| compound | symmetry | case | theory | remark | result |
|---|---|---|---|---|---|
| Re₃Ir | Pm3̄m | (001) plane strained biaxially by +2% | PBEsol | doubtful | energy relative to the unstrained cell 19.98 meV/atom |
| Ta₁₁Ru(100) slab | Immm | Ta₁₁Ru-terminated, with Ta₁₁Ru beneath | r2SCAN | - | outer atoms move out from slab middle (Ta) -0.07 Å; outer atoms move out from slab middle (Ru) -0.31 Å |
| KTe₃O₆F | R3̄ | - | r2SCAN | - | isochoric specific heat at 298 K 0.416 J/(g K) |
| Ti3VN4 | Pm-3m | dilute Pt solute | r2SCAN | it replaces N | heat of solution at saturation 5.06 eV; change of volume 15.0 Å³ per solute atom |